Computed values

Pb6SSe4Te (P3m1) by PET-OMat-S (machine-learned potential) -> cell volume V 364.4 Å³, number of atoms in the cell 12, volume per atom 30.37 Å³
Ca3AlSbO7 (I4mm) by HSE06 -> conventional cell volume (Z = 2) 291.6 Å³
SmRhBi (Pnma) by r²SCAN -> unit-cell volume 277.8 Å³, number of atoms in the cell 12
LaIrSn2 (Cmcm) by r²SCAN -> conventional cell volume 380.8 Å³, number of formula units Z 4